Q: What does r²SCAN+U give for Cs$_{4}$Co$_{3}$O$_{8}$ (P-4)?
A: The cell volume V (Z = 1) is 299.7 Å³.

Q: What does HSE12s give for W$_{2}$P (I4/mcm)?
A: The unit cell volume is 167.3 Å³, the number of atoms in the cell is 12 and the volume per atom is 13.94 Å³.